First-principles data

Task: estimate the DFT-r2SCAN result for FeCoAlB2 [Amm2].
Answer: bare Drude plasma energy 3.61 eV, lowest unscreened intraband plasma energy over electric-field directions 2.44 eV, energy of the lowest-lying plasmon 23.27 eV, solar absorptance α_s (opaque) 53 %, visible transmittance T_vis at a film thickness of 10 nm 33 % and width of the hyperbolic frequency range 0.00 eV

Task: estimate the DFT-r2SCAN result for PtAgAu3 [C2/c].
Answer: bare Drude plasma energy 6.42 eV, lowest unscreened intraband plasma energy over electric-field directions 5.77 eV, energy of the lowest-lying plasmon 22.22 eV, quasi-static Q_LSPR (−ε_1/ε_2) at 633 nm 0.48, solar absorptance α_s (opaque) 32 % and visible transmittance T_vis at a film thickness of 10 nm 31 %

Q: What does DFT-r2SCAN give for ordered Hf0.8Zr0.2Ru [P4/mmm]?
A: The bare Drude plasma energy is 4.19 eV, the lowest unscreened intraband plasma energy over electric-field directions is 3.98 eV, the energy of the lowest-lying plasmon is 12.77 eV, the solar absorptance α_s (opaque) is 47 %, the visible transmittance T_vis at a film thickness of 10 nm is 21 % and the width of the hyperbolic frequency range is 0.00 eV.

Task: estimate the DFT-r2SCAN result for Pd4AgAl [P4/mmm].
Answer: bare Drude plasma energy 6.39 eV, lowest unscreened intraband plasma energy over electric-field directions 6.08 eV, quasi-static Q_LSPR (−ε_1/ε_2) at 633 nm 0.38, solar absorptance α_s (opaque) 34 %, visible transmittance T_vis at a film thickness of 10 nm 31 % and width of the hyperbolic frequency range 0.00 eV

Q: What does DFT-r2SCAN give for Zr4Rh12P [Im-3m]?
A: The bare Drude plasma energy is 4.05 eV, the energy of the lowest-lying plasmon is 10.18 eV, the solar absorptance α_s (opaque) is 42 %, the visible transmittance T_vis at a film thickness of 10 nm is 14 % and the average interband dielectric loss factor ε″ over the 800–2500 nm band is 34.

Task: estimate the DFT-r2SCAN result for MgRhCu [Imma].
Answer: bare Drude plasma energy 4.98 eV, lowest unscreened intraband plasma energy over electric-field directions 4.15 eV, energy of the lowest-lying plasmon 11.50 eV, quasi-static Q_LSPR (−ε_1/ε_2) at 633 nm 0.43, solar absorptance α_s (opaque) 33 % and visible transmittance T_vis at a film thickness of 10 nm 26 %

Task: estimate the DFT-r2SCAN result for ZrTaIr2 [Pmma].
Answer: bare Drude plasma energy 4.48 eV, lowest unscreened intraband plasma energy over electric-field directions 3.78 eV, energy of the lowest-lying plasmon 14.10 eV, solar absorptance α_s (opaque) 43 %, visible transmittance T_vis at a film thickness of 10 nm 19 % and width of the hyperbolic frequency range 0.00 eV

Task: estimate the DFT-r2SCAN result for Ca2Zn4Ga3Si [P-4m2].
Answer: bare Drude plasma energy 5.57 eV, lowest unscreened intraband plasma energy over electric-field directions 4.25 eV, energy of the lowest-lying plasmon 13.29 eV, solar absorptance α_s (opaque) 38 %, visible transmittance T_vis at a film thickness of 10 nm 22 % and width of the hyperbolic frequency range 0.00 eV

Task: estimate the DFT-r2SCAN result for La2Pt8As [Amm2].
Answer: bare Drude plasma energy 3.36 eV, lowest unscreened intraband plasma energy over electric-field directions 2.68 eV, energy of the lowest-lying plasmon 12.54 eV, quasi-static Q_LSPR (−ε_1/ε_2) at 633 nm 0.20, solar absorptance α_s (opaque) 39 % and visible transmittance T_vis at a film thickness of 10 nm 23 %

Task: estimate the DFT-r2SCAN result for Ca2Ir2Zn3Sn [Cm].
Answer: bare Drude plasma energy 3.80 eV, lowest unscreened intraband plasma energy over electric-field directions 1.81 eV, energy of the lowest-lying plasmon 13.37 eV, quasi-static Q_LSPR (−ε_1/ε_2) at 633 nm 0.56, solar absorptance α_s (opaque) 39 % and visible transmittance T_vis at a film thickness of 10 nm 32 %

Task: estimate the DFT-r2SCAN result for Ag3ZnGa2 [Pmmn].
Answer: bare Drude plasma energy 7.00 eV, lowest unscreened intraband plasma energy over electric-field directions 6.66 eV, energy of the lowest-lying plasmon 10.45 eV, quasi-static Q_LSPR (−ε_1/ε_2) at 633 nm 1.1, solar absorptance α_s (opaque) 21 % and visible transmittance T_vis at a film thickness of 10 nm 19 %

Task: estimate the r2SCAN+rVV10 result for InHf4Te8 [R-3m].
Answer: bare Drude plasma energy 2.15 eV, lowest unscreened intraband plasma energy over electric-field directions 0.67 eV, energy of the lowest-lying plasmon 0.71 eV, width Δ(ħω) of the transparency band above the plasmon 0.00 eV, solar absorptance α_s (opaque) 62 % and visible transmittance T_vis at a film thickness of 10 nm 48 %

Q: What does DFT-r2SCAN give for Sc3NiRh2In3 [P-62m]?
A: The bare Drude plasma energy is 3.67 eV, the lowest unscreened intraband plasma energy over electric-field directions is 3.23 eV, the energy of the lowest-lying plasmon is 12.08 eV, the solar absorptance α_s (opaque) is 42 %, the visible transmittance T_vis at a film thickness of 10 nm is 24 % and the width of the hyperbolic frequency range is 0.00 eV.

Q: What does DFT-r2SCAN give for V2MoAl [P4/mmm]?
A: The bare Drude plasma energy is 3.64 eV, the lowest unscreened intraband plasma energy over electric-field directions is 3.34 eV, the energy of the lowest-lying plasmon is 19.77 eV, the solar absorptance α_s (opaque) is 41 %, the visible transmittance T_vis at a film thickness of 10 nm is 14 % and the width of the hyperbolic frequency range is 0.00 eV.

Task: estimate the DFT-r2SCAN result for Y4CuSe3 [I4/mmm].
Answer: bare Drude plasma energy 2.95 eV, lowest unscreened intraband plasma energy over electric-field directions 2.47 eV, energy of the lowest-lying plasmon 15.18 eV, solar absorptance α_s (opaque) 56 %, visible transmittance T_vis at a film thickness of 10 nm 49 % and width of the hyperbolic frequency range 0.00 eV

Task: estimate the DFT-r2SCAN result for SrRhZnGa [R3m].
Answer: bare Drude plasma energy 5.02 eV, lowest unscreened intraband plasma energy over electric-field directions 2.54 eV, energy of the lowest-lying plasmon 12.00 eV, quasi-static Q_LSPR (−ε_1/ε_2) at 633 nm 0.56, solar absorptance α_s (opaque) 39 % and visible transmittance T_vis at a film thickness of 10 nm 44 %

Task: estimate the DFT-r2SCAN result for SrIr6SiAs3 [P-6m2].
Answer: bare Drude plasma energy 3.00 eV, lowest unscreened intraband plasma energy over electric-field directions 2.42 eV, energy of the lowest-lying plasmon 21.29 eV, solar absorptance α_s (opaque) 49 %, visible transmittance T_vis at a film thickness of 10 nm 20 % and width of the hyperbolic frequency range 0.00 eV

Task: estimate the DFT-r2SCAN result for Sr2CuTe2F2 [P-4m2].
Answer: bare Drude plasma energy 2.23 eV, lowest unscreened intraband plasma energy over electric-field directions 0.20 eV, energy of the lowest-lying plasmon 1.54 eV, width Δ(ħω) of the transparency band above the plasmon 0.68 eV, solar absorptance α_s (opaque) 69 % and visible transmittance T_vis at a film thickness of 10 nm 90 %

Task: estimate the DFT-r2SCAN result for Sr3Zn4Ge4 [Immm].
Answer: bare Drude plasma energy 3.05 eV, lowest unscreened intraband plasma energy over electric-field directions 1.20 eV, energy of the lowest-lying plasmon 12.62 eV, solar absorptance α_s (opaque) 54 %, visible transmittance T_vis at a film thickness of 10 nm 23 % and width of the hyperbolic frequency range 0.27 eV

Q: What does DFT-r2SCAN give for La3Pd2Sn3 [Cmcm]?
A: The bare Drude plasma energy is 2.27 eV, the lowest unscreened intraband plasma energy over electric-field directions is 1.68 eV, the energy of the lowest-lying plasmon is 12.40 eV, the solar absorptance α_s (opaque) is 51 %, the visible transmittance T_vis at a film thickness of 10 nm is 28 % and the width of the hyperbolic frequency range is 0.00 eV.

Q: What does DFT-r2SCAN give for Ti5Rh6Au [Immm]?
A: The bare Drude plasma energy is 2.91 eV, the lowest unscreened intraband plasma energy over electric-field directions is 2.42 eV, the energy of the lowest-lying plasmon is 10.64 eV, the solar absorptance α_s (opaque) is 44 %, the visible transmittance T_vis at a film thickness of 10 nm is 18 % and the width of the hyperbolic frequency range is 0.00 eV.

Task: estimate the DFT-r2SCAN result for Mg3Pt12Cu [P4/mmm].
Answer: bare Drude plasma energy 5.56 eV, lowest unscreened intraband plasma energy over electric-field directions 5.28 eV, energy of the lowest-lying plasmon 20.95 eV, quasi-static Q_LSPR (−ε_1/ε_2) at 633 nm 0.64, solar absorptance α_s (opaque) 28 % and visible transmittance T_vis at a film thickness of 10 nm 20 %

Task: estimate the DFT-r2SCAN result for BaPdAgSn2 [I-4m2].
Answer: bare Drude plasma energy 4.80 eV, lowest unscreened intraband plasma energy over electric-field directions 4.49 eV, energy of the lowest-lying plasmon 10.38 eV, quasi-static Q_LSPR (−ε_1/ε_2) at 633 nm 0.21, solar absorptance α_s (opaque) 45 % and visible transmittance T_vis at a film thickness of 10 nm 42 %

Task: estimate the DFT-r2SCAN result for BaCaCuGe3 [Fmmm].
Answer: bare Drude plasma energy 1.57 eV, lowest unscreened intraband plasma energy over electric-field directions 1.02 eV, energy of the lowest-lying plasmon 12.05 eV, solar absorptance α_s (opaque) 56 %, visible transmittance T_vis at a film thickness of 10 nm 26 % and width of the hyperbolic frequency range 0.00 eV

Task: estimate the DFT-r2SCAN result for Sr2Pt2ZnAl [Ibam].
Answer: bare Drude plasma energy 4.10 eV, lowest unscreened intraband plasma energy over electric-field directions 1.75 eV, energy of the lowest-lying plasmon 9.94 eV, quasi-static Q_LSPR (−ε_1/ε_2) at 633 nm 0.21, solar absorptance α_s (opaque) 40 % and visible transmittance T_vis at a film thickness of 10 nm 30 %

Q: What does DFT-r2SCAN give for Pt3Sn2Sb [Cmcm]?
A: The bare Drude plasma energy is 5.68 eV, the lowest unscreened intraband plasma energy over electric-field directions is 5.23 eV, the energy of the lowest-lying plasmon is 15.67 eV, the quasi-static Q_LSPR (−ε_1/ε_2) at 633 nm is 0.49, the solar absorptance α_s (opaque) is 33 % and the visible transmittance T_vis at a film thickness of 10 nm is 28 %.

Q: What does DFT-r2SCAN give for ZrCo2Cu [P4/mmm]?
A: The bare Drude plasma energy is 3.61 eV, the lowest unscreened intraband plasma energy over electric-field directions is 3.23 eV, the energy of the lowest-lying plasmon is 15.46 eV, the solar absorptance α_s (opaque) is 41 %, the visible transmittance T_vis at a film thickness of 10 nm is 11 % and the width of the hyperbolic frequency range is 0.00 eV.

Q: What does DFT-r2SCAN give for TiIn2 [Cmmm]?
A: The bare Drude plasma energy is 3.36 eV, the lowest unscreened intraband plasma energy over electric-field directions is 2.77 eV, the energy of the lowest-lying plasmon is 13.16 eV, the solar absorptance α_s (opaque) is 45 %, the visible transmittance T_vis at a film thickness of 10 nm is 22 % and the width of the hyperbolic frequency range is 0.00 eV.

Task: estimate the DFT-r2SCAN result for HfTi5C3 [C2/m].
Answer: bare Drude plasma energy 3.37 eV, lowest unscreened intraband plasma energy over electric-field directions 3.00 eV, energy of the lowest-lying plasmon 16.56 eV, solar absorptance α_s (opaque) 51 %, visible transmittance T_vis at a film thickness of 10 nm 31 % and width of the hyperbolic frequency range 0.00 eV

Task: estimate the DFT-r2SCAN result for Y3Pt7Cu2 [R-3m].
Answer: bare Drude plasma energy 2.89 eV, lowest unscreened intraband plasma energy over electric-field directions 2.75 eV, quasi-static Q_LSPR (−ε_1/ε_2) at 633 nm 0.07, solar absorptance α_s (opaque) 38 %, visible transmittance T_vis at a film thickness of 10 nm 19 % and width of the hyperbolic frequency range 0.00 eV

Task: estimate the DFT-r2SCAN result for Mg4AgIn7 [C2/m].
Answer: bare Drude plasma energy 7.16 eV, lowest unscreened intraband plasma energy over electric-field directions 6.76 eV, energy of the lowest-lying plasmon 11.34 eV, quasi-static Q_LSPR (−ε_1/ε_2) at 633 nm 1.6, solar absorptance α_s (opaque) 13 % and visible transmittance T_vis at a film thickness of 10 nm 14 %

Task: estimate the DFT-r2SCAN result for Sc4GeSe3 [I4/mmm].
Answer: bare Drude plasma energy 4.20 eV, lowest unscreened intraband plasma energy over electric-field directions 3.50 eV, energy of the lowest-lying plasmon 18.26 eV, solar absorptance α_s (opaque) 57 %, visible transmittance T_vis at a film thickness of 10 nm 44 % and width of the hyperbolic frequency range 0.00 eV